Q: What does PBEsol+DMFT give for V<sub>2</sub>NbTiN<sub>4</sub> (P4/mmm) (-2% biaxial strain in the (110) plane)?
A: The Sommerfeld coefficient γ is 41.040 mJ/(mol K²).

Q: What does PBEsol+DMFT give for Ni<sub>5</sub>Cu<sub>2</sub> (C2/m)?
A: The Sommerfeld coefficient γ is 92.05 mJ/(mol K²).

Q: What does PBEsol+DMFT give for TiCrRu5Ir (Amm2) (at 16 GPa)?
A: The Sommerfeld coefficient γ is 21.280 mJ/(mol K²).

Task: estimate the PBEsol+DMFT result for VAuS<sub>2</sub> (R-3m) (at 15 GPa).
Answer: Sommerfeld coefficient γ 4.788 mJ/(mol K²)